Calculations on the NiPdCaP2(1 0 0) surface [I-4m2] (6.0 Å thick film) with PBEsol+DMFT yield an electronic specific heat coefficient of 6.335 mJ/(mol K²).
Calculations on In2Mg5Si2 [Cmce] with DFT (r2SCAN) yield an E_hull of 77 meV per atom, a cohesive energy Ec of 2.61 eV/atom, a DOS at EF of 0.27 per eV per atom, a γ_band of 5.67 mJ/(mol K²) and a ρ of 3.55 g/cc.